Simulation summary

Task: estimate the r2SCAN+rVV10 result for Y6GeTe3S2 [C2/m].
Answer: ε1 at 633 nm 2.7 and imaginary part of the dielectric constant at a wavelength of 633 nm 8.4